Simulation summary

K2MgZnAs2 (space group P-4m2)
functional: PBEsol
energy of formation: -0.56 eV/atom

Y3Ag4Ge4 (space group Immm)
functional: r2SCAN+rVV10, harmonic
lowest optical phonon at Γ (negative if imaginary) by r2SCAN: 27 cm⁻¹
highest phonon at Γ without the LO shift by r2SCAN: 222 cm⁻¹
lowest phonon among the waves that double the cell (negative if imaginary) by r2SCAN: 16 cm⁻¹
most imaginary phonon (negative, or 0 if there is none) by r2SCAN: 0 cm⁻¹
top of the phonon spectrum by r2SCAN: 232 cm⁻¹
mean phonon frequency by r2SCAN: 134 cm⁻¹

Mg₂Ca₁₀Ba (space group Fmmm)
functional: r2SCAN
interband ε2 (0.5 eV): 71
interband ε2 (0.75 eV): 35
interband ε2 (1 eV): 17
interband ε2 (1.25 eV): 9.8
interband ε2 (1.5 eV): 6.5
interband ε2 (2 eV): 3.5

SmSO₅H (space group P2₁/c)
functional: HSE06
remark: 4f levels left out
calculated band gap: 7.52 eV

K₂BrCl (space group R3̄m)
functional: HSE06
calculated least direct gap: 5.86 eV
calculated band gap with spin-orbit coupling: 5.70 eV
calculated least direct gap with spin-orbit coupling: 5.70 eV

ScBiSe₃ (space group Pnma)
functional: r2SCAN+rVV10
density: 6.15 g/cm³
energy above competing phases: 17 meV/atom
cohesive energy: 4.16 eV/atom

AlGaIn₃Sb₅ (space group R3m), +4.5% shear, axes [0001] and [11̄00]
functional: PET-OMAD-S (machine-learned potential)
lowest optical phonon at the zone centre (negative if imaginary): 22.59 cm⁻¹

Ag2MgGaSe4 (space group I-4)
functional: r2SCAN+rVV10
energy of formation: -0.56 eV/atom

film of bcc W(110) on Bi₂Al₄O₉(010)
functional: r2SCAN+rVV10
remark: this method failed a lab check: work of separation
work of separation: 1.76 J/m²

ZrBi₂CaO₆ (space group R3)
functional: r2SCAN
electrons per atom (filled shells, Bi 6s): 1.8
band centre from the valence band top (filled shells, Bi 6s): -8.15 eV
electrons per atom (filled shells, Bi 6p): 1.4
band centre from the valence band top (filled shells, Bi 6p): -3.40 eV
electrons per atom (filled shells, Zr 4d): 1.8
band centre from the valence band top (filled shells, Zr 4d): -3.04 eV

Pb4As2S6ICl (space group Pmn21)
functional: r2SCAN+rVV10
energy above hull: 1 meV/atom
cohesive energy: 3.44 eV/atom
density: 6.08 g/cm³
formation energy with spin-orbit coupling: -0.532 eV/atom
experimental value: Pb4As2S6ICl (mutnovskite, Pnma): density 6.177 g/cm³ (calculated from X-ray cell)

KBeGaBr4 (space group P21/m)
functional: r2SCAN+rVV10
energy above hull: 56 meV/atom
cohesive energy: 3.18 eV/atom
density: 3.62 g/cm³